Computed values

Within DFT-r2SCAN, Sr8Mg in I4/mmm is found to have an E_f of 0.0 eV atom⁻¹.
Au5Zn2 in Ibam was studied in DFT-r2SCAN, where its E_f equals -0.1 eV atom⁻¹.
Rb2TiTeO6 in R3 was studied in DFT-r2SCAN, where its E_f equals -2.1 eV atom⁻¹.
Within DFT-r2SCAN, K3MnZr2S6 in C2/m is found to have an E_f of -1.6 eV atom⁻¹.
Within PET-OMat-S (machine-learned potential), NbVNi4 in Pmmn is found to have an E_f of -0.2 eV atom⁻¹.
HfZrNi12Sb2 in I4/mmm was studied in DFT-r2SCAN, where its E_f equals -0.3 eV atom⁻¹.
CsTlTaSI5 in Imm2 was studied in DFT-HSE06, where its E_f equals -1.0 eV atom⁻¹.
spinel Y2CdS4 in Fd-3m was studied in r²SCAN+rVV10, where its E_f equals -2.0 eV atom⁻¹.